Computed values

Calculations on CrPSe3 (Pnma) with r²SCAN+rVV10 yield an energy above hull of 31 meV/atom, a cohesive energy of 3.52 eV/atom and a density of 4.93 g/cm³.
Calculations on monoclinic La3Mg7Pd4 (C2/m) with DFT (r2SCAN) yield a width of hyperbolic range of 0.00 eV and a mean interband ε2 from 800 to 2500 nm of 45.
With r²SCAN+rVV10 shifted to the HSE06 gap, we obtain for orthorhombic Cl5N2Sr4 (Immm) a refractive index at long wavelengths of 1.86, an electronic permittivity of 3.45, a refractive index at 589 nm of 1.98, a birefringence at long wavelengths of 0.113, a birefringence at 589 nm of 0.337 and an onset of direct absorption at 1 per μm of 2.27 eV.
With DFT (r2SCAN), we obtain for hexagonal N3SiTi4 (P6_3/mmc) (calculated at 300 K) a cubic forces at classical thermal displacements percent of harmonic of 14, a four phonon percent of heat carrying phonons scattering of 4 and a tunnelling percent of conductivity of 2.
With DFT (r2SCAN), we obtain for hexagonal Ag3Au2Ba (P6/mmm) a states at the Fermi level of 0.49 per eV per atom.
With r²SCAN+rVV10, we obtain for C5H8Cl3GaN2 (C2/c) a computed least direct gap of 4.60 eV.
Calculations on hexagonal P12Pr5Ru19 (P-62m) with DFT (r2SCAN) yield a bulk modulus of 213 GPa.
Calculations on tetragonal FeGe4Ni15 (P4/mmm) with DFT (r2SCAN) yield a resistivity times mean free path along worst axis of 57.0 ×10⁻¹⁶ Ω m² and a spin polarisation of current of 55 %.
With hybrid DFT (HSE06), we obtain for the tetragonal GeSe4Sn(101) surface (P-42c) (15.1 Å thick film) a computed smallest direct gap of 1.334 eV.
Calculations on a dilute As solute in DyTiGe (P4/nmm) with DFT (r2SCAN) (remark: it replaces Ge) yield a heat of solution at saturation of 0.13 eV and a change of volume of -2.2 Å³ per solute atom.
With GW (G0W0@HSE06), we obtain for orthorhombic AlCuHg2Te4 (Pmn2_1) (ε_[100] = -3%, uniaxial) an onset of strong absorption (10 per μm) of 2.181 eV, a reflectance at 589 nm of 32.73 %, a refractive index at 589 nm of 3.632, an extinction coefficient at 589 nm of 0.376, a refractive index at 193 nm of 1.791 and an extinction coefficient at 193 nm of 2.302.
With DFT (r2SCAN), we obtain for monoclinic Pd4Y3Zn7 (C2/m) a plasma frequency of 4.02 eV, a rms Fermi velocity of 5.02 ×10⁵ m/s, a resistivity times mean free path of 16.3 ×10⁻¹⁶ Ω m², a lowest plasma frequency of 3.38 eV, a highest plasma frequency of 5.04 eV and a resistivity times mean free path along best axis of 10.8 ×10⁻¹⁶ Ω m².
With hybrid DFT (HSE06), we obtain for an aluminum atom occupying a tin lattice site next to an antimony atom occupying a tin lattice site (Al_Sn–Sb_Sn) in rutile tin dioxide (remark: shallow levels aren't counted) a highest stable charge of 1 e and a lowest stable charge of 0 e.
With r²SCAN+D3(BJ)+SOC, we obtain for a cadmium atom occupying a titanium lattice site (Cd_Ti) in C11b PdTi2 (sublattice concentration 1/18) a density of states within about 0.4 eV of the Fermi level of 0.787 states/eV per atom.
Calculations on a TaO2(100) [P4_2/mnm]/Bi2Te3(0001) [R-3m] junction with r²SCAN+rVV10 yield a shortest distance across of 3.29 Å.
Calculations on MnNiPtAl (F-43m) with DFT (r2SCAN) yield an interband ε2 (0.5 eV) of 30, an interband ε2 (0.75 eV) of 15, an interband ε2 (1 eV) of 7.6, an interband ε2 (1.25 eV) of 6.4, an interband ε2 (1.5 eV) of 6.7 and an interband ε2 (2 eV) of 9.6.